Calculated properties

Mg3Pt [Pm-3m] by r²SCAN -> magnetic moment 0.00 μB/atom
ScNi4Ga [Cmmm] by r²SCAN -> bulk modulus 168 GPa